Simulation summary

When RuSbPo (space group P2₁/c, #14) is calculated with r²SCAN, the energy above the convex hull is 16 meV/atom, the atomization energy per atom is 3.83 eV/atom, the density is 10.12 g/cm3 and the DFT+SOC formation energy is -0.089 eV/atom.

We ran r2SCAN+rVV10 on CaUAs₂ (space group R3̄m, #166) and found that its ratio of bulk modulus to shear modulus is 1.56, its longitudinal acoustic velocity is 4.24 km s⁻¹, its v_t is 2.50 km s⁻¹, its v_m is 2.77 km s⁻¹, its characteristic Debye temperature Θ is 278 K and its lower limit of lattice thermal conductivity is 0.59 W/(m·K).

We ran r2SCAN+rVV10 on the V(S)[0] defect in beta-SnS (S-rich conditions) (remark: Another defect let the crystal relax to a form that is 8 meV per atom lower, so the crystal is unstable at 0 K, and these numbers are for the undistorted form) and found that its net moment change is 0.0 Bohr magnetons.

When electrons in Zn5Te4S (space group Imm2) is calculated with r2SCAN + SOC, the maximum S²σ/τ at 300 K for abs(S) ≥ 100 μV/K is 1.5 ×10¹⁰ W/(m K² s) and the maximum S²σ/τ at 600 K for abs(S) ≥ 100 μV/K is 4.0 ×10¹⁰ W/(m K² s).

When InGaTe₃ (space group Cmc2₁, #36) is calculated with LDA, the min. optical phonon freq. at Γ (imag. as negative) is 23.80 1/cm.

When GeMoO₄ (1 1 0) (space group I4₁md, #109) (outermost layer half a layer of O, subsurface half a layer of O and GeMo) is calculated with r²SCAN, the isotropic part of the surface stress tensor (positive for tension) is -1.5 N/m.

When DyCo₂Ge₂ (space group I4/mmm, #139) is calculated with GGA-PBEsol, the formation enthalpy is -0.68 eV/atom.

When Ga₂V₂O₇ (space group C2/c, #15) is calculated with r2SCAN+U, the B_0 is 131 GPa.

When Fe₄Pt₃Ni (1 1 0) (space group P4/mmm, #123) (7.5 Å slab) is calculated with HSEsol (remark: doubtful: the cells may be in different spin or electronic states, so their differences needn't come from the stated change), the work function Φ is 4.83 eV.

We ran r²SCAN on Mg3Zn2 (space group P42/mnm) and found that its Zn 3d projected DOS at the Fermi level (states/eV per Zn atom) is 0.005.

We ran r²SCAN on Sr₂IrPd₃Sn₄ (space group P4̄m2, #115) and found that its plasma frequency ω_p is 4.46 eV, its root-mean-square Fermi velocity is 5.87 ×10⁵ m/s, its ρ_0 × λ is 15.3 ×10⁻¹⁶ Ω m², its plasma frequency along the direction where it is lowest is 2.42 eV, its maximum plasma frequency is 5.19 eV and its ρ_0λ along the best axis is 11.3 ×10⁻¹⁶ Ω m².

When Pt₆AgAu (space group P4/mmm, #123) (biaxially strained by -3% in the (001) plane) is calculated with r2SCAN-L, the near-Fermi-level density of states (DOS, window half-width ≈ 0.2 eV) is 0.991 states/eV per atom and the mean in-plane stress σ_∥ (positive = tensile) is -6.556 GPa.

When C₂₆H₃₂Cd₂N₆O₁₂ (space group P1̄, #2) is calculated with r2SCAN+rVV10, the hole effective mass at 11° from [101] is 15 m₀ and the hole eff. mass (26° from bc-plane normal) is 29 m₀.

We ran r²SCAN on NdAu₂Si₂ (space group I4/mmm, #139) and found that its 5d-projected electron count per Nd site in the occupied bands is 2.3, its centroid of the occupied Nd 5d PDOS (E_F = 0) is -2.96 eV, its 5d-projected electron count per Au site in the occupied bands is 9.6, its centroid of the occupied Au 5d PDOS (E_F = 0) is -5.72 eV, its 3p-projected electron count per Si site in the occupied bands is 3.1 and its centroid of the occupied Si 3p PDOS (E_F = 0) is -4.14 eV.

When AuInAg (space group R3̄m, #166) is calculated with HSE06, the formation enthalpy is -0.08 eV/atom.

Experimentally, Ga (Cmce) has a work function of 4.35 eV (polycrystal, 273 K, photoemission). We ran MVS on Ga-III (1 1 0) (14.0 Å slab) (remark: doubtful: the run may have ended in a false, metastable or unconverged electronic or spin state) and found that its work function Φ is 4.50 eV.

When CsRbMgSn (space group Amm2, #38) is calculated with r²SCAN, the calculated minimum vertical gap between the valence and conduction bands is 0.49 eV and the calculated E_g (with SOC) is 0.42 eV.

When Cs₂RbPb₂Cl₇ (space group I4/mmm, #139) is calculated with r2SCAN+rVV10 shifted to the HSE06 gap, the refractive index perpendicular to the c axis at 589 nm is 1.92 and the refractive index at 589 nm for light polarized along c is 1.88.

When KLiCu₂Si₄O₁₀F₂ (space group P1̄, #2) is calculated with r2SCAN+U (remark: the magnetic order is undecided), the highest magnetic moment on any atom is 0.77 Bohr magnetons, the magnetization is 0.00 T and the energy by which FM order is favored over the best competing order is 0.0 meV per magnetic atom.

When TiIrCu (space group Cmcm, #63) is calculated with r²SCAN, the atomic volume is 14.5 Å3/atom.

When RbMnTiSe₃ (space group P2₁/m, #11) is calculated with r2SCAN+rVV10, the energy above the convex hull is 37 meV/atom, the atomization energy per atom is 4.17 eV/atom and the density is 4.70 g/cm3.

When the Bi(As) defect (site 2 of 2) in Sc₅As₄Se (space group C2/m, #12) (substitution level 1/12) is calculated with AM05 (remark: doubtful: it includes the strain energy of another functional's geometry), the substitutional energy is 1.99 eV.

When KBe₂TaO₅ (space group R3m, #160) is calculated with r²SCAN, the B_0 is 152 GPa.

We ran r2SCAN + SOC on LiTlIn₂I₄ (space group P2/m, #10) and found that its valence-band spin splitting is 0.00 meV, its valence-band linear Rashba/Dresselhaus spin-splitting coefficient is 0.00 eV Å, its conduction-band spin splitting is 0.00 meV and its conduction band spin splitting parameter α_c is 0.00 eV Å.

When CaGeO₃ wollastonite (space group P1̄, #2) is calculated with HSE06, the calculated minimum vertical gap between the valence and conduction bands is 5.56 eV and the calculated E_g (with SOC) is 5.42 eV.

When TlScS₂ (space group P6₃/mmc, #194) is calculated with r²SCAN, the peak center of the strongest Raman line is 291 1/cm, the % of total integrated Raman intensity in the dominant peak is 97, the Raman scattering efficiency of the most intense mode is 310 ×10⁻⁹ per cm per sr, the differential Raman cross section per unit volume summed over all lines is 320 ×10⁻⁹ per cm per sr and the isotropic average of the electronic dielectric tensor is 7.89.

When CaAu6Sb2 (space group C2/m) is calculated with r²SCAN, the formation enthalpy is -0.23 eV/atom.

We ran r2SCAN+rVV10 on K₄AgBr₆ (space group P4/mnc, #128) and found that its energy above the convex hull is 17 meV/atom, its atomization energy per atom is 2.96 eV/atom and its density is 3.73 g/cm3.

We ran TM on ScAl₂B₆ (space group P6/mmm, #191) and found that its near-Fermi-level density of states (DOS, window half-width ≈ 0.2 eV) is 0.178 states/eV per atom.

We ran r²SCAN on La6Rh3Au (space group P21/m) and found that its calculated E_g is 0.00 eV.

When the (C(Si) + S(O)) complex in α-quartz SiO₂ is calculated with r²SCAN (remark: C_Si–S_O(-2) can rearrange into a lower defect; some electrons of C_Si–S_O(-2) may be the host's own; C_Si–S_O can rearrange into a lower defect; the host may rearrange around C_Si–S_O(-2)), the (-/2-) thermodynamic transition level above the valence band edge is 6.36 eV.

When Ba₃InBi₃ (space group Pnma, #62) is calculated with r2SCAN+rVV10, the mean Ba Bader volume is 31.4 Å^3, the mean In Bader volume is 29.2 Å^3 and the mean Bi Bader volume is 53.9 Å^3.